DFT results

According to HSE, the (001) surface of stannite Cu2ZnGeS4 (I-42m) (ending in half a plane of Cu over 2 S, from the bulk band edges) has a surface ionization potential (IP) of 5.30 eV. At the r²SCAN level, monoclinic K6Ti2O7 (001) (P21/c) (top layer O, then K and TiO, from the bulk band edges) shows a surface ionization potential (IP) of 4.99 eV. At the r²SCAN level, monoclinic Y2CrO6 (110) (C2/c) (top layer O (out of 4 O), then O, Cr, O, 3 O (out of 4 O) and Y, from the bulk band edges) shows a surface ionization potential (IP) of 8.17 eV. At the r²SCAN level, the (210) surface of rock-salt MgS (Fm-3m) (ending in half a plane of MgS over MgS, from the bulk band edges) shows a surface ionization potential (IP) of 5.73 eV. At the r²SCAN level, monoclinic CsGaSBr2 (20-1) (C2/m) shows a surface ionization potential (IP) of 5.95 eV. At the rMS-RPBEl level, tetragonal Pb2FeTaO6 (100) (I4/m) (film thickness 5.6 Å) (remark: not the ground state) shows a surface ionization potential (IP) of 3.93 eV. At the r²SCAN level, tetragonal V4O5 (001) (I4/m) shows a surface ionization potential (IP) of 2.84 eV. According to r2SCAN+rVV10, the (0001) surface of ScGeSe3 (P-31m) has a surface ionization potential (IP) of 6.36 eV. At the GGA-PBEsol level, orthorhombic Pb3SeTe2 (010) (Pmmn) (film thickness 12.7 Å) shows a surface ionization potential (IP) of 4.51 eV. According to GGA-PBEsol, monoclinic Bi2Si2O7 (010) (C2/m) has a surface ionization potential (IP) of 5.56 eV. At the r²SCAN level, the (10-10) surface of PbPtF6 (R-3m) (ending in F over 2 F and PbPt, from the bulk band edges) shows a surface ionization potential (IP) of 8.54 eV. According to HISS, a (11-20)-oriented film of GdCuO2 (slab thickness of about 7 Å, surface indexed in the ordered cell) has an ionization potential (IP) of 5.08 eV. According to GGA-PBEsol, cubic SrAgBi (110) (F-43m) (film thickness 5.0 Å) has a surface ionization potential (IP) of 3.10 eV. According to HSE, the (001) surface of Ag2Al2Te3Se (C2) (ending in Ag over Te, from the bulk band edges) has a surface ionization potential (IP) of 5.63 eV. According to HSE, orthorhombic Cd3SeS2 (010) (Fdd2) (top layer Cd2SeS, then Cd, from the bulk band edges) has a surface ionization potential (IP) of 6.54 eV. At the HSE level, triclinic BaMg2(BO3)2 (001) (P-1) (top layer half a layer of Ba, then O, from the bulk band edges) shows a surface ionization potential (IP) of 5.07 eV.